Au2MgSn in P4/mmm, #123 was studied in r2SCAN, where its formation energy from the elements equals -0.27 eV per atom.
BaLaPtSi3 in Cmme was studied in r2SCAN, where its formation energy from the elements equals -0.94 eV per atom.